Task: estimate the r²SCAN result for lithium niobite (LiNbO2).
Answer: conduction-band Fröhlich electron–phonon coupling constant 1.64, electron-polaron binding energy E_b 110 meV, α_h 0.843, binding energy of the hole polaron 56 meV and polaronic hole mass 0.80 m0

Q: What does r²SCAN give for LiInS2 (Pna21)?
A: The conduction-band Fröhlich electron–phonon coupling constant is 0.914, the electron-polaron binding energy E_b is 39 meV, the electron effective mass including polaronic renormalisation is 0.40 m0, the α_h is 1.78, the binding energy of the hole polaron is 76 meV and the polaronic hole mass is 1.9 m0.

Task: estimate the r²SCAN result for MgSc2O4 (Fd-3m).
Answer: conduction-band Fröhlich electron–phonon coupling constant 2.47, electron-polaron binding energy E_b 213 meV, electron effective mass including polaronic renormalisation 1.6 m0, α_h 3.97, binding energy of the hole polaron 351 meV and polaronic hole mass 7.4 m0

Q: What does r2SCAN+rVV10 and r2SCAN give for Cd3SeS2 (Fdd2)?
A: The conduction-band Fröhlich electron–phonon coupling constant is 0.470, the electron-polaron binding energy E_b is 15 meV, the electron effective mass including polaronic renormalisation is 0.14 m0, the α_h is 1.17, the binding energy of the hole polaron is 39 meV and the ⟨ħω_LO⟩ is 33 meV.

Task: estimate the r²SCAN result for ErKP2S7 (P21/c, #14).
Answer: conduction-band Fröhlich electron–phonon coupling constant 4.11, electron-polaron binding energy E_b 105 meV, electron effective mass including polaronic renormalisation 7.3 m0, α_h 4.77, binding energy of the hole polaron 124 meV and ⟨ħω_LO⟩ 24 meV

Q: What does r²SCAN give for CuLi3O3 (P42/mnm, #136)?
A: The conduction-band Fröhlich electron–phonon coupling constant is 3.16, the electron-polaron binding energy E_b is 167 meV, the electron effective mass including polaronic renormalisation is 3.2 m0 and the ⟨ħω_LO⟩ is 50 meV.

Task: estimate the r²SCAN result for BeCdS2 (Pna21, #33).
Answer: conduction-band Fröhlich electron–phonon coupling constant 0.738, electron-polaron binding energy E_b 33 meV, electron effective mass including polaronic renormalisation 0.33 m0, α_h 1.33, binding energy of the hole polaron 59 meV and ⟨ħω_LO⟩ 44 meV

Task: estimate the r²SCAN result for O9Si3SnSr (P-6c2, #188).
Answer: conduction-band Fröhlich electron–phonon coupling constant 2.74, electron-polaron binding energy E_b 164 meV, electron effective mass including polaronic renormalisation 0.88 m0 and ⟨ħω_LO⟩ 57 meV

Task: estimate the r2SCAN+rVV10 and r2SCAN result for Br6CaRb4 (R-3c, #167).
Answer: conduction-band Fröhlich electron–phonon coupling constant 3.36, electron-polaron binding energy E_b 61 meV, electron effective mass including polaronic renormalisation 0.77 m0 and ⟨ħω_LO⟩ 17 meV

Q: What does r²SCAN give for K2AlF5·H2O (Cmcm, #63)?
A: The conduction-band Fröhlich electron–phonon coupling constant is 4.67, the electron-polaron binding energy E_b is 223 meV, the electron effective mass including polaronic renormalisation is 1.8 m0, the α_h is 18.9 and the ⟨ħω_LO⟩ is 44 meV.

Task: estimate the r2SCAN+rVV10 and r2SCAN result for CsHoS2 (P63/mmc, #194).
Answer: conduction-band Fröhlich electron–phonon coupling constant 1.80, electron-polaron binding energy E_b 62 meV and electron effective mass including polaronic renormalisation 0.69 m0

Task: estimate the r²SCAN result for AsO7Sc3 (C2221, #20).
Answer: conduction-band Fröhlich electron–phonon coupling constant 3.14, electron-polaron binding energy E_b 251 meV, electron effective mass including polaronic renormalisation 3.3 m0, α_h 2.97, binding energy of the hole polaron 236 meV and polaronic hole mass 2.8 m0

Q: What does r²SCAN give for MgSn(PO4)2 (C2/m)?
A: The conduction-band Fröhlich electron–phonon coupling constant is 2.39, the electron-polaron binding energy E_b is 174 meV, the electron effective mass including polaronic renormalisation is 0.93 m0 and the ⟨ħω_LO⟩ is 70 meV.

Q: What does r²SCAN give for rubidium 2-thiobarbiturate (C2/m, #12)?
A: The conduction-band Fröhlich electron–phonon coupling constant is 6.79, the α_h is 6.45 and the ⟨ħω_LO⟩ is 30 meV.

Q: What does r²SCAN give for 6H-perovskite Ba3CaO9Sb2?
A: The conduction-band Fröhlich electron–phonon coupling constant is 2.79, the electron-polaron binding energy E_b is 130 meV, the electron effective mass including polaronic renormalisation is 0.81 m0 and the ⟨ħω_LO⟩ is 45 meV.

Q: What does r²SCAN give for SrMg2(PO4)2 (P-3)?
A: The conduction-band Fröhlich electron–phonon coupling constant is 3.76, the electron-polaron binding energy E_b is 184 meV, the electron effective mass including polaronic renormalisation is 1.2 m0 and the ⟨ħω_LO⟩ is 46 meV.